* I-42d AgInS2(101) on I-42d MgGeP2(101): r²SCAN+rVV10 with HSE06 band edges (remark: this method missed its lab check) VBO (film − the substrate) -0.02 eV, CBO (film − the substrate) -0.65 eV
* tetragonal ZnSiAs2(110)/tetragonal Ga2AsP(112) [zincblende (110)] interface, coincidence cell 2: r²SCAN+rVV10 with dielectric-dependent hybrid r²SCAN band edges (remark: not checked against measurements) VBO (film − the substrate) 0.07 eV, CBO (film − the substrate) -0.01 eV
* cubic BaTe(100)/cubic RuGe(100) interface: r²SCAN+rVV10 with HSE06 band edges VBO (film − the substrate) -0.462 eV, CBO (film − the substrate) 1.03 eV
* orthorhombic MgB7(011)/trigonal Te(10-10) interface: r²SCAN+rVV10 with HSE06 band edges VBO (film − the substrate) -0.50 eV, CBO (film − the substrate) 1.24 eV
* P63/mmc YCuO2(11-20) on P63mc GaN(0001)A: r²SCAN+rVV10 with HSE06 band edges VBO (film − the substrate) 0.785 eV, CBO (film − the substrate) 1.51 eV
* tetragonal Ba2PbO4(001)/sillenite Bi12SiO20(100) interface: r²SCAN+rVV10 with HSE06 band edges VBO (film − the substrate) -0.313 eV, CBO (film − the substrate) -1.27 eV
* hexagonal BN(0001)/trigonal SrGeTeO6(11-22) interface, coincidence cell 2: r²SCAN+rVV10 with HSE06 band edges VBO (film − the substrate) 1.74 eV, CBO (film − the substrate) 2.01 eV
* Pnma TlAgTe(001) on F-43m InP(111)A, fit 2: r²SCAN+rVV10 with HSE06 band edges VBO (film − the substrate) 0.547 eV, CBO (film − the substrate) 0.0447 eV
* 4H SiC(10-10)/cubic Xe(100) interface: r²SCAN+rVV10 with HSE06 band edges VBO (film − the substrate) 1.94 eV, CBO (film − the substrate) -1.88 eV
* hexagonal AlN(0001)B/rhombohedral Ca2Pt3O8(0001) interface, coincidence cell 2: r²SCAN+rVV10 with HSE06 band edges VBO (film − the substrate) 0.841 eV, CBO (film − the substrate) 3.52 eV
* half-Heusler VFeSb(110)/ferroelectric orthorhombic ZrO2(110) interface: r²SCAN+rVV10 with HSE06 band edges VBO (film − the substrate) 3.38 eV, CBO (film − the substrate) -0.679 eV
* tetragonal InGaP2(100) [zincblende (110)]/cubic Rb2Se(111) interface, coincidence cell 3: r²SCAN+rVV10 with HSE06 band edges VBO (film − the substrate) 0.0986 eV, CBO (film − the substrate) -0.752 eV
* cubic GaSb(100)/h-YInO3(10-10) interface: r²SCAN+rVV10 with HSE06 band edges VBO (film − the substrate) 3.35 eV, CBO (film − the substrate) 0.39 eV
* cubic Ca3SnO(100)/tetragonal SrO2(001) interface: r²SCAN+rVV10 with HSE06 band edges VBO (film − the substrate) 4.18 eV, CBO (film − the substrate) -0.283 eV
* rhombohedral InF3(01-12)/rhombohedral AlF3(10-11) interface: r²SCAN+rVV10 with HSE06 band edges VBO (film − the substrate) 0.922 eV, CBO (film − the substrate) -3.39 eV
* cubic GaP(110)/tetragonal Ga2Te5(101) interface: r²SCAN+rVV10 with HSE06 band edges VBO (film − the substrate) -0.16 eV, CBO (film − the substrate) 0.56 eV
* cubic Sc2O3(100)/scheelite-type ZrGeO4(001) interface: r²SCAN+rVV10 with HSE06 band edges VBO (film − the substrate) 0.38 eV, CBO (film − the substrate) 0.24 eV
* tetragonal Si3Ge(112) [diamond structure (110)]/tetragonal AlGaAs2(100) [zincblende (110)] interface, coincidence cell 2: r²SCAN+rVV10 with HSE06 band edges (remark: not checked against measurements) VBO (film − the substrate) 0.40 eV, CBO (film − the substrate) -0.53 eV
* P63mc AlN(10-10) on P-3m1 MgAl2C2(10-11): r²SCAN+rVV10 with HSE06 band edges VBO (film − the substrate) -2.77 eV, CBO (film − the substrate) 0.345 eV
* cubic SrCl2(110)/CaFe2O4-type SrY2O4(001) interface: r²SCAN+rVV10 with HSE06 band edges VBO (film − the substrate) -0.769 eV, CBO (film − the substrate) 0.577 eV
* cubic antiperovskite Ca3PN(110)/cubic Si(110) interface: r²SCAN+rVV10 with HSE06 band edges VBO (film − the substrate) 0.0758 eV, CBO (film − the substrate) 0.578 eV
* cubic KMgF3(100)/tetragonal SrMoO4(001) interface: r²SCAN+rVV10 with HSE06 band edges VBO (film − the substrate) -0.663 eV, CBO (film − the substrate) 3.95 eV
* rhombohedral CrI3(0001)/trigonal SrMg2Sb2(0001) interface: r²SCAN+rVV10 with HSE06 band edges VBO (film − the substrate) -0.946 eV, CBO (film − the substrate) -0.762 eV
* Ia-3 In2O3(100) on I4/mmm Rb2CaH4(001): r²SCAN+rVV10 with HSE06 band edges VBO (film − the substrate) -0.80 eV, CBO (film − the substrate) -2.62 eV
* orthorhombic Sr3P4(110)/orthorhombic SrSnO3(010) interface: r²SCAN+rVV10 with HSE06 band edges VBO (film − the substrate) 2.71 eV, CBO (film − the substrate) 0.636 eV
* cubic ZrO2(110)/monoclinic HfS3(001) interface: r²SCAN+rVV10 with HSE06 band edges VBO (film − the substrate) 0.59 eV, CBO (film − the substrate) 3.65 eV
* orthorhombic BaSiO3(001)/tetragonal GeO2(100) interface: r²SCAN+rVV10 with HSE06 band edges VBO (film − the substrate) -0.944 eV, CBO (film − the substrate) 1.77 eV
* cubic antiperovskite Ca3PN(110)/rhombohedral NaTmS2(10-14) interface: r²SCAN+rVV10 with HSE06 band edges (remark: 4f levels left out) VBO (film − the substrate) 2.34 eV, CBO (film − the substrate) 0.79 eV
* cubic SrCl2(110)/tetragonal SrS2(112) interface: r²SCAN+rVV10 with HSE06 band edges VBO (film − the substrate) -3.49 eV, CBO (film − the substrate) 0.785 eV
* pyrochlore Gd2Ti2O7(100)/trigonal CdAs2O6(10-10) interface: r²SCAN+rVV10 with HSE06 band edges (remark: 4f levels left out) VBO (film − the substrate) -0.337 eV, CBO (film − the substrate) -0.0668 eV
* cubic CaO(100)/cubic Ca3SnO(100) interface: r²SCAN+rVV10 with HSE06 band edges VBO (film − the substrate) -4.52 eV, CBO (film − the substrate) 0.550 eV
* Cc BiScO3(010) on Fddd Ag2SeO4(011): r²SCAN+rVV10 with HSE06 band edges VBO (film − the substrate) -0.27 eV, CBO (film − the substrate) 1.28 eV